DFT results

We ran r2SCAN on Rb2NaPdF6 (I4/mmm, tetragonal) and found that its magnetic moment per atom is 0.0 μ_B/atom. We ran r2SCAN on SrAl2O(BO3)2 (R-3c, rhombohedral) and found that its magnetic moment per atom is 0.0 μ_B/atom. When MnGa2Se2S2 (C2) is calculated with r2SCAN, the magnetic moment per atom is 0.0 μ_B/atom. We ran r2SCAN+rVV10 on Li5Cd2In2Bi5 (C2/m, monoclinic) and found that its magnetic moment per atom is 0.0 μ_B/atom.